Computed values

With PBEsol, we obtain for ZnSiN2 (R3m) a conventional cell volume (hexagonal axes) of 125.1 Å³ and a number of formula units Z of 3. Calculations on MgPb3 (Pm-3m) with r2SCAN yield a conventional cell volume of 115.4 Å³ and a number of formula units Z of 1. Calculations on delafossite CuYO2 (R-3m) with PET-MAD-S 1.6 (machine-learned potential) yield a conventional cell volume (hexagonal axes, 12 atoms) of 183.5 Å³. With r2SCAN, we obtain for MgNb2O5 (Cmcm) a conventional cell volume of 401.6 Å³ and a number of atoms in the cell of 32. Calculations on SrPtN (P42/mmc) with r2SCAN+rVV10 yield a conventional cell volume (Z = 2) of 111.2 Å³. With r2SCAN, we obtain for wurtzite CdSe (P63mc) a conventional cell volume of 115.5 Å³ and a number of formula units Z of 2. With PBE, we obtain for Al3GaP4 (P63mc) a conventional cell volume of 333.9 Å³ and a number of atoms in the cell of 16. With PBE, we obtain for Cr6IrSi (Pm-3) a conventional cell volume (Z = 1) of 96.40 Å³. Calculations on Ba24In15SbP32 (P1) with r2SCAN yield a conventional cell volume (72 atoms) of 2198 Å³. Calculations on Ni3Pt6InSn2Sb6 (Cmcm) with r2SCAN yield a conventional cell volume of 1393 Å³, a number of formula units Z of 4 and a volume per atom of 19.35 Å³. With r2SCAN, we obtain for La2Mn2O3Se2 (I4/mmm) a conventional cell volume of 323.5 Å³, a number of formula units Z of 2 and a volume per atom of 17.97 Å³. Calculations on L21 AuAgZn2 with PET-OMAD-S (machine-learned potential) yield a conventional cell volume of 242.5 Å³ and a number of atoms in the cell of 16. With BLYP, we obtain for Zn4HgS5 (R3m) a conventional cell volume (hexagonal axes) of 687.4 Å³ and a number of formula units Z of 3. Calculations on Ti2SnSSe5 (Cm) with rev-vdW-DF2 yield a conventional cell volume of 411.9 Å³ and a number of formula units Z of 2. Calculations on HfTiAs (Pnma) with r2SCAN yield a conventional cell volume (12 atoms) of 207.7 Å³. With MACE-MPA-0 (machine-learned potential), we obtain for CdHfTiO5 (Cmc21) a conventional cell volume of 442.8 Å³ and a number of atoms in the cell of 32.